Calculations on Sr6CdSn(BO3)6 (R-3, rhombohedral) (at 300 K) with r2SCAN yield a κ_L of 1.9 W m⁻¹ K⁻¹, a lattice contribution to thermal conductivity in the isotopically pure limit of 1.9 W m⁻¹ K⁻¹, a lattice contribution to the thermal conductivity with 100 nm grains of 1.5 W m⁻¹ K⁻¹, a thermal diffusivity α (lattice only) of 0.82 mm²/s, a C_V per unit volume of 2.27 MJ/(m³ K) and a heat-capacity-weighted anharmonic linewidth (% of frequency) of 3.3.

With r2SCAN, we obtain for FeAl2 (Fddd, orthorhombic) (at 600 K) a κ_L of 7.4 W m⁻¹ K⁻¹, a lattice contribution to thermal conductivity in the isotopically pure limit of 7.4 W m⁻¹ K⁻¹, a lattice contribution to the thermal conductivity with 100 nm grains of 6.3 W m⁻¹ K⁻¹, a thermal diffusivity α (lattice only) of 2.4 mm²/s, a C_V per unit volume of 3.05 MJ/(m³ K) and a heat-capacity-weighted anharmonic linewidth (% of frequency) of 1.8.

With r2SCAN, we obtain for ordered Hg0.25Cd0.75O (Pmn21, orthorhombic) (at 300 K) a κ_L of 1.8 W m⁻¹ K⁻¹, a lattice contribution to thermal conductivity in the isotopically pure limit of 1.8 W m⁻¹ K⁻¹, a lattice contribution to the thermal conductivity with 100 nm grains of 1.7 W m⁻¹ K⁻¹, a thermal diffusivity α (lattice only) of 0.84 mm²/s, a C_V per unit volume of 2.16 MJ/(m³ K) and a heat-capacity-weighted anharmonic linewidth (% of frequency) of 3.4.

Calculations on monoclinic LaTaO4 (at 300 K) with r2SCAN yield a lattice thermal conductivity along the a axis of 1.8 W m⁻¹ K⁻¹, a κ_L along b of 2.5 W m⁻¹ K⁻¹ and a lattice part of the thermal conductivity along c of 4.1 W m⁻¹ K⁻¹.